Computed values

At the r²SCAN+rVV10 level, orthorhombic Cs4FeSe2I2 (Immm) shows a unit-cell volume (Z = 4) of 1511 Å³ and a volume per atom of 41.96 Å³.

At the DFT (r2SCAN) level, NiAlSn (F-43m) shows a unit-cell volume of 204.7 Å³ and a number of atoms in the cell of 12.

According to DFT-PBE, monoclinic TaNb3P4 (C2) has a unit-cell volume of 255.5 Å³, a number of formula units Z of 2 and a volume per atom of 15.97 Å³.

According to DFT-PBEsol, tetragonal TlMgBi (P4/nmm) has a unit-cell volume (6 atoms) of 177.2 Å³.

At the optB88-vdW level, orthorhombic ZnCuGaAl (Cmme) shows a unit-cell volume of 241.3 Å³ and a number of formula units Z of 4.

At the DFT (r2SCAN) level, hexagonal ordered Rb0.5Na0.5O (P63/mmc) shows a unit-cell volume (8 atoms) of 133.8 Å³.

According to r²SCAN+rVV10, Hf3ZrC2 (R-3m) has a unit-cell volume (hexagonal axes) of 590.8 Å³ and a number of formula units Z of 6.

At the DFT-PBE level, orthorhombic CsNaCd8Bi6 (Pmmm) shows a unit-cell volume of 537.5 Å³ and a number of formula units Z of 1.

According to SevenNet-0+D3(BJ) (machine-learned potential), orthorhombic copper gallium sulfide (Pmm2) has a unit-cell volume of 73.32 Å³, a number of atoms in the cell of 4 and a volume per atom of 18.33 Å³.

According to rev-vdW-DF2, cubic YLi3 (Fm-3m) has a unit-cell volume (16 atoms) of 375.2 Å³.

At the r²SCAN+rVV10 level, Al2SeS (R3m) shows a unit-cell volume (hexagonal axes, 12 atoms) of 280.1 Å³.

At the MACE-MPA-0 (machine-learned potential) level, monoclinic HgIn2As2Br2 (C2) (remark: doubtful: it relaxed to a cell whose proportions differ from the given one's by over 8%) shows a unit-cell volume of 482.1 Å³ and a number of atoms in the cell of 14.

At the r²SCAN+D4 level, trigonal PtTe5 (P-3m1) shows a unit-cell volume (6 atoms) of 174.0 Å³.

At the DFT (r2SCAN) level, tetragonal sodium tetrachloropalladate (P4/ncc) shows a unit-cell volume of 685.2 Å³ and a number of formula units Z of 4.

According to DFT (r2SCAN), tetragonal SrMgS2 (P4/mmm) has a unit-cell volume (4 atoms) of 93.09 Å³.

At the DFT-PBEsol level, monoclinic Ag4PbGeSe2Te4 (Cm) shows a unit-cell volume of 668.4 Å³, a number of atoms in the cell of 24 and a volume per atom of 27.85 Å³.

According to DFT-PBEsol, orthorhombic ZrV3N4 (Cmmm) has a unit-cell volume of 149.4 Å³, a number of formula units Z of 2 and a volume per atom of 9.339 Å³.

At the r²SCAN+U level, triclinic Na3Ni4O8 (P1) shows a unit-cell volume of 153.5 Å³ and a number of atoms in the cell of 15.

According to DFT (r2SCAN), AuCu3-type YSn3 has a unit-cell volume (Z = 1) of 103.5 Å³.

At the r²SCAN+rVV10 level, monoclinic CeSe2I2 (C2/m) shows a unit-cell volume of 726.2 Å³ and a number of formula units Z of 4.

According to DFT (r2SCAN), monoclinic ordered Mg0.25Zn0.75O (Pm) has a unit-cell volume (8 atoms) of 94.82 Å³.

According to r²SCAN+rVV10, monoclinic Li3Y2NpTe6 (C2/m) has a unit-cell volume (24 atoms) of 694.6 Å³.

According to PET-OMAD-S (machine-learned potential), monoclinic SnSiGe (Cm) has a unit-cell volume (12 atoms) of 303.0 Å³.

According to rev-vdW-DF2, orthorhombic hafnium trisulfide (Cmcm) has a unit-cell volume of 329.5 Å³ and a number of formula units Z of 4.